compound, symmetry, theory, remark, result
NbCoGe, P63mc, hybrid DFT (HSE06), -, volume of the unit cell 85.47 Å³; number of atoms in the cell 6
ordered Hf0.5Zr0.5O2, Pc, MACE-MPA-0 (machine-learned potential), -, unit cell volume 138.5 Å³; number of atoms in the cell 12
potassium bifluoride (KHF2), R-3m, DFT-PBEsol, -, "volume of the unit cell (hexagonal axes, 12 atoms) 204.3 Å³"
Co2SO4F2, C2/c, PBE+U, -, volume of the unit cell 396.0 Å³; number of formula units Z 4; volume per atom 11.00 Å³
Mn3OCl5, P-1, r2SCAN+U+rVV10, -, unit cell volume (Z = 2) 373.3 Å³
ordered Cd0.6Zn0.4S0.2Te0.8, R3m, N12, -, "volume of the conventional unit cell (hexagonal axes, 30 atoms) 898.6 Å³"
LiCrTe2, R-3m, r2SCAN+rVV10, -, "cell volume (hexagonal axes, 12 atoms) 280.4 Å³"
FeNiPt2, P4/mmm, DFT (r2SCAN), -, conventional cell volume 54.08 Å³; number of formula units Z 1
Rb6Au2Se, R-3m, r2SCAN+rVV10, -, "conventional cell volume (hexagonal axes, Z = 3) 1272 Å³; volume per atom 47.11 Å³"
SnAl2, Pnnm, PET-OMAD-S (machine-learned potential), doubtful: it relaxed to a cell whose proportions differ from the given one's by over 8%, volume of the conventional unit cell 139.3 Å³; number of formula units Z 2
inverse spinel cobalt gallate, Imma, r2SCAN0, -, cell volume 281.1 Å³; number of formula units Z 4; volume per atom 10.04 Å³
ordered In0.5Ga0.5P0.5Sb0.5, P3m1, DFT (LDA), -, cell volume 105.1 Å³; number of atoms in the cell 4
Sr3Sc2O5Se, P4/mmm, DFT (r2SCAN), -, volume of the conventional unit cell (Z = 1) 182.5 Å³; volume per atom 16.59 Å³
Tm5Pt4, Pnma, DFT (r2SCAN), -, volume of the conventional unit cell (Z = 4) 785.9 Å³
CN, R-3m, DFT (r2SCAN), -, unit-cell volume (hexagonal axes) 413.6 Å³; number of atoms in the cell 36
TiAgCuAl, P4mm, EAM (force field), -, cell volume V 64.53 Å³; number of atoms in the cell 4
NaGaO2, R3m, DFT (r2SCAN), -, "unit cell volume (hexagonal axes, Z = 3) 124.5 Å³"
HfSnVS6, P312, r2SCAN+D3(BJ), -, volume of the unit cell (9 atoms) 189.4 Å³; volume per atom 21.04 Å³
In2Al5P7, R3m, GFN1-xTB (tight binding), -, conventional cell volume (hexagonal axes) 960.0 Å³; number of atoms in the cell 42
MnCoCd2, P4/mmm, hybrid DFT (HSE06), doubtful, unit cell volume 69.71 Å³; number of formula units Z 1; volume per atom 17.43 Å³
PtCuAl4, P4/mmm, EAM (force field), -, conventional cell volume 104.4 Å³; number of formula units Z 1; volume per atom 17.40 Å³
Eu6PoO12, R-3, DFT (r2SCAN), -, "cell volume V (hexagonal axes, 57 atoms) 840.2 Å³"
Ti3Ir2CoAl3, P-62m, HISS, -, unit-cell volume (9 atoms) 130.1 Å³
Nb2Ni, I4/mcm, DFT (r2SCAN), -, cell volume 186.7 Å³; number of atoms in the cell 12; volume per atom 15.56 Å³